DFT results

When BaCo2(PO4)2·H2O (C2, No. 5) is calculated with r²SCAN+U, the electrons per atom (filled shells, P 3p) is 1.0, the band centre from the valence band top (filled shells, P 3p) is -5.43 eV, the electrons per atom (filled shells, O 2p) is 5.1 and the band centre from the valence band top (filled shells, O 2p) is -3.45 eV. When Ba5P (C2/m, No. 12) is calculated with r2SCAN, the electrons per atom (filled shells, Ba 5p) is 6.0, the band centre from the Fermi level (filled shells, Ba 5p) is -14.79 eV, the electrons per atom (filled shells, P 3p) is 5.0 and the band centre from the Fermi level (filled shells, P 3p) is -2.39 eV. We ran r2SCAN on Ho3Ag4Sn4 (Immm, No. 71) and found that its electrons per atom (filled shells, Sn 5p) is 3.2 and its band centre from the Fermi level (filled shells, Sn 5p) is -2.77 eV. When LaIrF7 (P2_1/c, No. 14) is calculated with r2SCAN, the electrons per atom (filled shells, F 2p) is 5.5 and the band centre from the valence band top (filled shells, F 2p) is -4.36 eV. We ran r2SCAN on elpasolite Rb2KYF6 (Fm-3m, No. 225) and found that its electrons per atom (filled shells, Rb 4p) is 6.0, its band centre from the valence band top (filled shells, Rb 4p) is -7.41 eV, its electrons per atom (filled shells, K 3p) is 6.0, its band centre from the valence band top (filled shells, K 3p) is -8.44 eV, its electrons per atom (filled shells, Y 4d) is 1.1 and its band centre from the valence band top (filled shells, Y 4d) is -1.19 eV. We ran r²SCAN+rVV10 on C22H30CdCl2N10O6S2 (P-1, No. 2) and found that its electrons per atom (filled shells, N 2p) is 3.1, its band centre from the valence band top (filled shells, N 2p) is -5.71 eV, its electrons per atom (filled shells, H 1s) is 0.6, its band centre from the valence band top (filled shells, H 1s) is -5.97 eV, its electrons per atom (filled shells, S 3p) is 4.5 and its band centre from the valence band top (filled shells, S 3p) is -1.68 eV. We ran r²SCAN+rVV10 on BaCuSn2Se4 (Cmcm, No. 63) and found that its electrons per atom (filled shells, Ba 5p) is 6.0, its band centre from the Fermi level (filled shells, Ba 5p) is -13.35 eV, its electrons per atom (filled shells, Cu 3d) is 9.8, its band centre from the Fermi level (filled shells, Cu 3d) is -2.11 eV, its electrons per atom (filled shells, Sn 5s) is 1.8 and its band centre from the Fermi level (filled shells, Sn 5s) is -6.03 eV. We ran r²SCAN+rVV10 on NaZnCl3 (C2/c, No. 15) and found that its electrons per atom (filled shells, Zn 3d) is 10, its band centre from the valence band top (filled shells, Zn 3d) is -4.85 eV, its electrons per atom (filled shells, Cl 3p) is 5.7 and its band centre from the valence band top (filled shells, Cl 3p) is -1.28 eV. When LaIrSiN (P4/nmm, No. 129) is calculated with r2SCAN, the electrons per atom (filled shells, La 5d) is 1.7, the band centre from the Fermi level (filled shells, La 5d) is -3.38 eV, the electrons per atom (filled shells, La 4f) is 0.2, the band centre from the Fermi level (filled shells, La 4f) is -2.61 eV, the electrons per atom (filled shells, Ir 5d) is 8.1 and the band centre from the Fermi level (filled shells, Ir 5d) is -3.59 eV. When La5IrAu2 (Pbam, No. 55) is calculated with r2SCAN, the electrons per atom (filled shells, La 5d) is 2.2, the band centre from the Fermi level (filled shells, La 5d) is -1.86 eV, the electrons per atom (filled shells, La 4f) is 0.2, the band centre from the Fermi level (filled shells, La 4f) is -1.97 eV, the electrons per atom (filled shells, Ir 5d) is 7.9 and the band centre from the Fermi level (filled shells, Ir 5d) is -3.13 eV. We ran r²SCAN+rVV10 on La6SnSe3S2 (C2/m) and found that its electrons per atom (filled shells, La 5d) is 2.1, its electrons per atom (filled shells, La 4f) is 0.2, its band centre from the Fermi level (filled shells, La 4f) is -2.18 eV, its electrons per atom (filled shells, Sn 5s) is 1.3, its band centre from the Fermi level (filled shells, Sn 5s) is -6.98 eV and its electrons per atom (filled shells, Sn 5p) is 2.9. When YFe4In (F-43m) is calculated with r2SCAN, the electrons per atom (filled shells, In 5p) is 2.7 and the band centre from the Fermi level (filled shells, In 5p) is -2.91 eV. We ran r2SCAN on CaRhAs2 (P4/nmm, No. 129) and found that its electrons per atom (filled shells, Rh 4d) is 8.2, its band centre from the Fermi level (filled shells, Rh 4d) is -3.51 eV, its electrons per atom (filled shells, As 4s) is 1.7, its band centre from the Fermi level (filled shells, As 4s) is -11.25 eV, its electrons per atom (filled shells, As 4p) is 3.8 and its band centre from the Fermi level (filled shells, As 4p) is -3.44 eV. When MgZr3Zn2 (P4/mmm) is calculated with r2SCAN, the electrons per atom (filled shells, Zr 4d) is 3.5, the band centre from the Fermi level (filled shells, Zr 4d) is -1.53 eV, the electrons per atom (filled shells, Zn 3d) is 9.9 and the band centre from the Fermi level (filled shells, Zn 3d) is -7.27 eV. We ran r2SCAN on Ba2IrPtZn6 (Fm-3m, No. 225) and found that its electrons per atom (filled shells, Zn 3d) is 10 and its band centre from the Fermi level (filled shells, Zn 3d) is -7.09 eV. We ran r2SCAN on Y5Mg4Al (P4/mmm) and found that its electrons per atom (filled shells, Y 4d) is 2.4, its band centre from the Fermi level (filled shells, Y 4d) is -1.21 eV, its electrons per atom (filled shells, Al 3p) is 2.4 and its band centre from the Fermi level (filled shells, Al 3p) is -1.87 eV.